Q: What does hybrid DFT (HSE06) give for CsMg2P3O10 (space group Pbcn)?
A: The calculated least direct gap is 6.85 eV and the calculated band gap with spin-orbit coupling is 6.85 eV.

Task: estimate the hybrid DFT (HSE06) result for ZnAlPS (space group R3m).
Answer: calculated least direct gap 3.13 eV

Task: estimate the r2SCAN+rVV10 result for SrLaCuSe3 (space group Pnma).
Answer: calculated least direct gap 0.65 eV

Q: What does hybrid DFT (HSE06) give for TlFe2S3 (space group P21/m)?
A: The calculated least direct gap is 2.29 eV and the calculated band gap with spin-orbit coupling is 2.26 eV.

Task: estimate the hybrid DFT (HSE06) result for RbAgCuVS4 (space group Ama2).
Answer: calculated least direct gap 2.07 eV and calculated band gap with spin-orbit coupling 2.07 eV

Q: What does hybrid DFT (HSE06) give for Sr3ScSb3 (space group P21/c)?
A: The calculated least direct gap is 1.75 eV, the calculated band gap with spin-orbit coupling is 1.71 eV and the calculated least direct gap with spin-orbit coupling is 1.71 eV.

Task: estimate the hybrid DFT (HSE06) result for NpTa3O10 (space group Fddd).
Answer: calculated least direct gap 4.05 eV

Task: estimate the hybrid DFT (HSE06) result for AgV2F11 (space group I4/mcm).
Answer: calculated least direct gap 2.86 eV, calculated band gap with spin-orbit coupling 2.66 eV and calculated least direct gap with spin-orbit coupling 2.70 eV

Q: What does HSE06+D3 give for Ge3Te2Se (space group P-3m1)?
A: The calculated least direct gap is 0.22 eV, the calculated band gap with spin-orbit coupling is 0.09 eV, the density is 6.46 g/cm³ and the energy above competing phases is 39 meV/atom.

Q: What does hybrid DFT (HSE06) give for C12H16O2 (space group P21/c)?
A: The calculated least direct gap is 5.10 eV and the calculated band gap with spin-orbit coupling is 5.06 eV.

Q: What does hybrid DFT (HSE06) give for In2VO5 (space group Pna21)?
A: The calculated least direct gap is 2.52 eV.

Task: estimate the hybrid DFT (HSE06) result for Bi12SiO20 (space group I23).
Answer: calculated least direct gap 3.92 eV, calculated band gap with spin-orbit coupling 3.24 eV and calculated least direct gap with spin-orbit coupling 3.50 eV
In experiments on it, the band gap is 3.25 eV (sillenite, single crystal).